First-principles data

orthorhombic bismuth indium telluride (BiIn2Te3) (space group Immm, No. 71), interstitial B by r²SCAN+rVV10 → interstitial boron binding energy -2.08 eV, partial atomic volume of a single added B atom 12.3 Å3, change in total magnetic moment of the cell on adding one B atom 0.00 μB